Simulation summary

tantalum monophosphide (TaP) (space group P-6m2)
functional: r2SCAN
volume of the unit cell: 31.61 Å³
number of formula units Z: 1

NaCaAs (space group P4/nmm)
functional: rev-vdW-DF2
volume of the unit cell (Z = 2): 146.2 Å³
volume per atom: 24.36 Å³

RbCu2Zn2As3 (space group P-4m2)
functional: PET-OMat-S (machine-learned potential)
unit cell volume (8 atoms): 171.9 Å³

CoNiP (space group P4/nmm)
functional: HSE06
unit cell volume: 64.66 Å³
number of formula units Z: 2

Lu2HfN3 (space group P-3m1)
functional: r2SCAN
conventional cell volume (Z = 1): 75.42 Å³
volume per atom: 12.57 Å³

YNiAl (space group P-62m)
functional: SevenNet-l3i5 (machine-learned potential)
volume of the unit cell: 164.2 Å³
number of atoms in the cell: 9
volume per atom: 18.24 Å³

CaSr5As4 (space group P-3m1)
functional: LDA
unit cell volume: 298.0 Å³
number of formula units Z: 1

Mg2PbGeP2As2 (space group C2)
functional: LDA
unit cell volume: 395.9 Å³
number of atoms in the cell: 16